Computed values

compound & space group & theory & remark & result \\
\hline
selenium monosulfide (SeS) & P3$_2$21 & DFT (r2SCAN) & - & magnetic moment per formula unit 0.00 μB \\
Ba$_4$CoTi$_3$O$_{11}$ & Cmm2 & DFT (r2SCAN) & - & magnetic moment 0.00 μB/formula unit \\
YAu$_2$Ga & Cmcm & revTPSS & - & net moment per formula unit 0.00 μB \\
PdSbO4 & P21212 & DFT (r2SCAN) & - & total spin moment 0.00 μB/formula unit \\
Na2MnAs2 & Ibam & DFT (r2SCAN) & - & total spin moment 3.0 μB/formula unit \\
YCuW2O8 & P-1 & r2SCAN+rVV10 & - & net magnetic moment 0.00 μB/formula unit \\
Au$_2$GaAl & P2$_1$/m & DFT (r2SCAN) & - & magnetic moment 0.00 μB per formula unit \\
Ca$_{16}$Zr$_{15}$MoO$_{48}$ & P-1 & r2SCAN0 & the magnetic order is undecided & net magnetic moment 2.00 μB per formula unit \\
cubic perovskite calcium ruthenium trioxide & - & DFT (LDA) & another spin order may be lower & total magnetic moment per formula unit 1.19 μB \\
ReTeSe & F-43m & DFT (r2SCAN) & - & net magnetisation 0.00 μB per formula unit \\
Th$_4$Ni$_3$Rh & P2$_1$/m & DFT-PBEsol & - & total magnetization per formula unit 0.00 μ_B \\
Pt2TiO6 & P42/mnm & DFT (r2SCAN) & - & net moment 0.00 μB/formula unit \\
UAuSb$_2$ & P4/nmm & r2SCAN+rVV10 & the magnetic order is undecided & net moment 2.63 μB/formula unit \\
Y$_2$GaSn & P2$_1$/m & DFT (r2SCAN) & - & magnetic moment 0.00 μB per formula unit \\
CaYRu$_2$In$_4$ & Amm2 & DFT (r2SCAN) & - & total magnetic moment 0.19 μB/formula unit \\
half-Heusler niobium iron antimonide & - & r2SCAN+rVV10 & - & magnetic moment 0.00 μB/formula unit \\